At the r²SCAN level, YHf2N3 [Immm] shows a R at λ = 450 nm of 42 %, a R at λ = 550 nm of 88 %, a R at λ = 633 nm of 92 % and a R at λ = 650 nm of 93 %.
According to r²SCAN, CuPdSb2Sr [P4/nmm] has a R at λ = 450 nm of 38 %, a R at λ = 550 nm of 25 %, a R at λ = 633 nm of 32 % and a R at λ = 650 nm of 36 %.
At the r²SCAN level, BiCa2Pt4Sn3 [P-4m2] shows a R at λ = 450 nm of 40 %, a R at λ = 550 nm of 56 %, a R at λ = 633 nm of 63 % and a R at λ = 650 nm of 63 %.
At the r²SCAN level, Pt4SnSr [F-43m] shows a R at λ = 450 nm of 58 %, a R at λ = 550 nm of 63 %, a R at λ = 633 nm of 57 % and a R at λ = 650 nm of 57 %.
At the r²SCAN level, LaIn7 [Fm-3m] shows a R at λ = 450 nm of 75 %, a R at λ = 550 nm of 80 %, a R at λ = 633 nm of 82 % and a R at λ = 650 nm of 81 %.
According to r²SCAN, Ag2CaGe2 [P4/nmm] has a R at λ = 450 nm of 38 %, a R at λ = 550 nm of 51 %, a R at λ = 633 nm of 68 % and a R at λ = 650 nm of 70 %.
At the r²SCAN level, PdAg2Zn4 [P2/m] shows a R at λ = 450 nm of 65 %, a R at λ = 550 nm of 71 %, a R at λ = 633 nm of 78 % and a R at λ = 650 nm of 79 %.
According to r²SCAN, PtRhSi2Zn4 [P-6m2] has a R at λ = 450 nm of 52 %, a R at λ = 550 nm of 46 %, a R at λ = 633 nm of 44 % and a R at λ = 650 nm of 44 %.
At the r²SCAN level, La3Cu4Zn7 [C2/m] shows a R at λ = 450 nm of 61 %, a R at λ = 550 nm of 62 %, a R at λ = 633 nm of 65 % and a R at λ = 650 nm of 66 %.
According to r²SCAN, MoNi2Rh [Pmmn] has a R at λ = 450 nm of 68 %, a R at λ = 550 nm of 67 %, a R at λ = 633 nm of 67 % and a R at λ = 650 nm of 67 %.
At the r²SCAN level, B2GaRu5Zr2 [P4/mbm] shows a R at λ = 450 nm of 50 %, a R at λ = 550 nm of 46 %, a R at λ = 633 nm of 48 % and a R at λ = 650 nm of 48 %.
According to r²SCAN, NiPtRhV [I-4m2] has a R at λ = 450 nm of 73 %, a R at λ = 550 nm of 71 %, a R at λ = 633 nm of 66 % and a R at λ = 650 nm of 66 %.
According to r²SCAN, Ca2Cu3Ga4Si [P-4m2] has a R at λ = 450 nm of 53 %, a R at λ = 550 nm of 50 %, a R at λ = 633 nm of 53 % and a R at λ = 650 nm of 53 %.
According to r²SCAN, Ca3Co2Ge7 [Cmmm] has a R at λ = 450 nm of 52 %, a R at λ = 550 nm of 48 %, a R at λ = 633 nm of 50 % and a R at λ = 650 nm of 50 %.
At the r²SCAN level, Ni4Si4Sr [P42/nmc] shows a R at λ = 450 nm of 51 %, a R at λ = 550 nm of 52 %, a R at λ = 633 nm of 54 % and a R at λ = 650 nm of 53 %.
According to r²SCAN, AlCa2Zn [P4/mmm] has a R at λ = 450 nm of 59 %, a R at λ = 550 nm of 57 %, a R at λ = 633 nm of 44 % and a R at λ = 650 nm of 45 %.
According to r²SCAN, Y8CSe3S3 [R-3m] has a R at λ = 450 nm of 28 %, a R at λ = 550 nm of 34 %, a R at λ = 633 nm of 55 % and a R at λ = 650 nm of 57 %.
According to r²SCAN, Au3Bi [P63/mmc] has a R at λ = 450 nm of 59 %, a R at λ = 550 nm of 63 %, a R at λ = 633 nm of 69 % and a R at λ = 650 nm of 68 %.
At the r²SCAN level, Al4Ge2PdY [R-3m] shows a R at λ = 450 nm of 54 %, a R at λ = 550 nm of 54 %, a R at λ = 633 nm of 50 % and a R at λ = 650 nm of 49 %.
According to r²SCAN, Al5NiPdZr [I4mm] has a R at λ = 450 nm of 50 %, a R at λ = 550 nm of 51 %, a R at λ = 633 nm of 55 % and a R at λ = 650 nm of 55 %.
According to r²SCAN, Tb2Al3Si2 [C2/m] has a R at λ = 450 nm of 58 %, a R at λ = 550 nm of 56 %, a R at λ = 633 nm of 56 % and a R at λ = 650 nm of 56 %.
According to r²SCAN, Ca2MgZn3Al4 [P-4m2] has a R at λ = 450 nm of 58 %, a R at λ = 550 nm of 58 %, a R at λ = 633 nm of 60 % and a R at λ = 650 nm of 60 %.
At the r²SCAN level, V5Cr4Rh [P4/mmm] shows a R at λ = 450 nm of 58 %, a R at λ = 550 nm of 57 %, a R at λ = 633 nm of 54 % and a R at λ = 650 nm of 54 %.
According to r²SCAN, BPt6Y2 [R-3m] has a R at λ = 450 nm of 60 %, a R at λ = 550 nm of 59 %, a R at λ = 633 nm of 56 % and a R at λ = 650 nm of 55 %.
According to r²SCAN, ordered Zr0.5Ti0.5N [R-3m] has a R at λ = 450 nm of 42 %, a R at λ = 550 nm of 79 %, a R at λ = 633 nm of 87 % and a R at λ = 650 nm of 88 %.
At the r²SCAN level, Ga7Zn5 [C2/m] shows a R at λ = 450 nm of 85 %, a R at λ = 550 nm of 84 %, a R at λ = 633 nm of 83 % and a R at λ = 650 nm of 83 %.
At the r²SCAN level, B4Pt5Sr2 [C2/m] shows a R at λ = 450 nm of 46 %, a R at λ = 550 nm of 48 %, a R at λ = 633 nm of 47 % and a R at λ = 650 nm of 47 %.
According to r²SCAN, AgRhZr4 [Cmmm] has a R at λ = 450 nm of 58 %, a R at λ = 550 nm of 60 %, a R at λ = 633 nm of 62 % and a R at λ = 650 nm of 62 %.
At the r2SCAN+rVV10 level, La3NSb [P63/mmc] shows a R at λ = 450 nm of 32 %, a R at λ = 550 nm of 27 %, a R at λ = 633 nm of 33 % and a R at λ = 650 nm of 34 %.
At the r²SCAN level, Sr2Au3Ga4Ge [P-4m2] shows a R at λ = 450 nm of 53 %, a R at λ = 550 nm of 60 %, a R at λ = 633 nm of 66 % and a R at λ = 650 nm of 66 %.
At the r²SCAN level, Si5Ta6 [Ibam] shows a R at λ = 450 nm of 48 %, a R at λ = 550 nm of 48 %, a R at λ = 633 nm of 51 % and a R at λ = 650 nm of 52 %.
At the r²SCAN level, Y5As4S [Immm] shows a R at λ = 450 nm of 34 %, a R at λ = 550 nm of 33 %, a R at λ = 633 nm of 31 % and a R at λ = 650 nm of 31 %.